Simulation summary

r2SCAN meta-GGA gives Ca2IrZnC [P4/mmm] a volume of the unit cell of 99.30 Å³, a number of formula units Z of 1 and a volume per atom of 19.86 Å³.
r2SCAN+rVV10 predicts that AgPb2BS4 [I-42m] has a conventional cell volume (16 atoms) of 328.8 Å³.